With r²SCAN, we obtain for Cu2Na2Si4O11 (space group P-1) (600 K) a lattice thermal conductivity along the a axis within a single 100 nm grain of 2.2 W/mK, a lattice contribution to the thermal conductivity along b within one grain of size 100 nm of 1.7 W/mK and a lattice thermal conductivity κ_L of an individual 100 nm crystallite along the c axis of 1.1 W/mK.
Calculations on Zr2O9As2 (space group Cmce) (600 K) with r²SCAN yield a lattice thermal conductivity along the a axis within a single 100 nm grain of 1.7 W/mK, a lattice contribution to the thermal conductivity along b within one grain of size 100 nm of 2.0 W/mK and a lattice thermal conductivity κ_L of an individual 100 nm crystallite along the c axis of 1.8 W/mK.
Calculations on CoTi2O2(PO4)2 (space group P21/c) (at 300 K) with r²SCAN+U yield a lattice thermal conductivity along the a axis within a single 100 nm grain of 3.8 W/mK, a lattice contribution to the thermal conductivity along b within one grain of size 100 nm of 3.3 W/mK and a lattice thermal conductivity κ_L of an individual 100 nm crystallite along the c axis of 3.6 W/mK.
Calculations on Sc3AsTe3 (space group P21/m) (600 K) with r²SCAN+rVV10 yield a lattice thermal conductivity along the a axis within a single 100 nm grain of 1.1 W/mK, a lattice contribution to the thermal conductivity along b within one grain of size 100 nm of 2.5 W/mK and a lattice thermal conductivity κ_L of an individual 100 nm crystallite along the c axis of 1.2 W/mK.
With r²SCAN, we obtain for PdMgF6 (space group R-3) (600 K) a lattice thermal conductivity along the a axis within a single 100 nm grain of 3.6 W/mK, a lattice contribution to the thermal conductivity along b within one grain of size 100 nm of 3.6 W/mK and a lattice thermal conductivity κ_L of an individual 100 nm crystallite along the c axis of 4.9 W/mK.
With r²SCAN, we obtain for ZnMoO4 (space group P21/c) (at 300 K) a lattice thermal conductivity along the a axis within a single 100 nm grain of 1.5 W/mK, a lattice contribution to the thermal conductivity along b within one grain of size 100 nm of 1.2 W/mK and a lattice thermal conductivity κ_L of an individual 100 nm crystallite along the c axis of 1.8 W/mK.
Calculations on CdSiN2 (space group I-42d) (600 K) with r²SCAN yield a lattice thermal conductivity along the a axis within a single 100 nm grain of 5.6 W/mK, a lattice contribution to the thermal conductivity along b within one grain of size 100 nm of 5.6 W/mK and a lattice thermal conductivity κ_L of an individual 100 nm crystallite along the c axis of 5.4 W/mK.
Calculations on CdSmCsSe3 (space group Cmcm) (300 K) with r²SCAN+rVV10 yield a lattice thermal conductivity along the a axis within a single 100 nm grain of 1.5 W/mK, a lattice contribution to the thermal conductivity along b within one grain of size 100 nm of 0.45 W/mK and a lattice thermal conductivity κ_L of an individual 100 nm crystallite along the c axis of 1.0 W/mK.
With r²SCAN+U, we obtain for La2ZnFeO6 (space group R-3) (at 300 K) a lattice thermal conductivity along the a axis within a single 100 nm grain of 1.7 W/mK, a lattice contribution to the thermal conductivity along b within one grain of size 100 nm of 1.7 W/mK and a lattice thermal conductivity κ_L of an individual 100 nm crystallite along the c axis of 1.9 W/mK.
With r²SCAN, we obtain for AgCd2GaO4 (space group I-42m) (at 300 K) a lattice thermal conductivity along the a axis within a single 100 nm grain of 1.2 W/mK, a lattice contribution to the thermal conductivity along b within one grain of size 100 nm of 1.2 W/mK and a lattice thermal conductivity κ_L of an individual 100 nm crystallite along the c axis of 1.0 W/mK.
Calculations on CoMgSrF6 (space group P-31c) (300 K) with r²SCAN+U yield a lattice thermal conductivity along the a axis within a single 100 nm grain of 3.3 W/mK, a lattice contribution to the thermal conductivity along b within one grain of size 100 nm of 3.3 W/mK and a lattice thermal conductivity κ_L of an individual 100 nm crystallite along the c axis of 2.7 W/mK.
Calculations on MgBa3Ge2 (space group Ibam) (300 K) with r²SCAN yield a lattice thermal conductivity along the a axis within a single 100 nm grain of 0.80 W/mK, a lattice contribution to the thermal conductivity along b within one grain of size 100 nm of 0.77 W/mK and a lattice thermal conductivity κ_L of an individual 100 nm crystallite along the c axis of 0.91 W/mK.
With r²SCAN, we obtain for ZnCa2AsN (space group P21/m) (600 K) a lattice thermal conductivity along the a axis within a single 100 nm grain of 1.5 W/mK, a lattice contribution to the thermal conductivity along b within one grain of size 100 nm of 2.2 W/mK and a lattice thermal conductivity κ_L of an individual 100 nm crystallite along the c axis of 1.1 W/mK.
With r²SCAN, we obtain for BeO (space group P42/mnm) (at 300 K) a lattice thermal conductivity along the a axis within a single 100 nm grain of 70 W/mK, a lattice contribution to the thermal conductivity along b within one grain of size 100 nm of 70 W/mK and a lattice thermal conductivity κ_L of an individual 100 nm crystallite along the c axis of 130 W/mK.
With r²SCAN+rVV10, we obtain for CuGaGeTe4 (space group I-4) (at 300 K) a lattice thermal conductivity along the a axis within a single 100 nm grain of 3.0 W/mK, a lattice contribution to the thermal conductivity along b within one grain of size 100 nm of 3.0 W/mK and a lattice thermal conductivity κ_L of an individual 100 nm crystallite along the c axis of 2.5 W/mK.
Calculations on Zn3B7O13F boracite (600 K) with r²SCAN yield a lattice thermal conductivity along the a axis within a single 100 nm grain of 2.8 W/mK, a lattice contribution to the thermal conductivity along b within one grain of size 100 nm of 2.8 W/mK and a lattice thermal conductivity κ_L of an individual 100 nm crystallite along the c axis of 2.9 W/mK.
With r²SCAN+U, we obtain for orthorhombic dysprosium manganite (600 K) a lattice thermal conductivity along the a axis within a single 100 nm grain of 2.2 W/mK, a lattice contribution to the thermal conductivity along b within one grain of size 100 nm of 3.1 W/mK and a lattice thermal conductivity κ_L of an individual 100 nm crystallite along the c axis of 2.4 W/mK.
With r²SCAN+rVV10, we obtain for NbBa3As3O (space group Pnma) (300 K) a lattice thermal conductivity along the a axis within a single 100 nm grain of 2.1 W/mK, a lattice contribution to the thermal conductivity along b within one grain of size 100 nm of 1.6 W/mK and a lattice thermal conductivity κ_L of an individual 100 nm crystallite along the c axis of 0.88 W/mK.
Calculations on ZrAsO4F (space group C2/m) (300 K) with r²SCAN yield a lattice thermal conductivity along the a axis within a single 100 nm grain of 3.9 W/mK, a lattice contribution to the thermal conductivity along b within one grain of size 100 nm of 3.4 W/mK and a lattice thermal conductivity κ_L of an individual 100 nm crystallite along the c axis of 3.2 W/mK.
Calculations on Gd2O2Te (gadolinium oxytelluride) (space group I4/mmm) (300 K) with r²SCAN yield a lattice thermal conductivity along the a axis within a single 100 nm grain of 5.5 W/mK, a lattice contribution to the thermal conductivity along b within one grain of size 100 nm of 5.5 W/mK and a lattice thermal conductivity κ_L of an individual 100 nm crystallite along the c axis of 1.2 W/mK.
Calculations on Bi3Ca5F (space group I4/mcm) (600 K) with r²SCAN+rVV10 yield a lattice thermal conductivity along the a axis within a single 100 nm grain of 0.51 W/mK, a lattice contribution to the thermal conductivity along b within one grain of size 100 nm of 0.51 W/mK and a lattice thermal conductivity κ_L of an individual 100 nm crystallite along the c axis of 0.55 W/mK.
With r²SCAN, we obtain for YScO3 (yttrium scandate) (space group P63cm) (600 K) a lattice thermal conductivity along the a axis within a single 100 nm grain of 4.4 W/mK, a lattice contribution to the thermal conductivity along b within one grain of size 100 nm of 4.4 W/mK and a lattice thermal conductivity κ_L of an individual 100 nm crystallite along the c axis of 3.8 W/mK.
With r²SCAN, we obtain for Cu2MgCr4S8 (space group R-3m) (at 600 K) a lattice thermal conductivity along the a axis within a single 100 nm grain of 1.2 W/mK, a lattice contribution to the thermal conductivity along b within one grain of size 100 nm of 1.2 W/mK and a lattice thermal conductivity κ_L of an individual 100 nm crystallite along the c axis of 1.2 W/mK.
Calculations on GeO (germanium(II) oxide) (space group P212121) (300 K) with r²SCAN yield a lattice thermal conductivity along the a axis within a single 100 nm grain of 2.1 W/mK, a lattice contribution to the thermal conductivity along b within one grain of size 100 nm of 1.9 W/mK and a lattice thermal conductivity κ_L of an individual 100 nm crystallite along the c axis of 2.1 W/mK.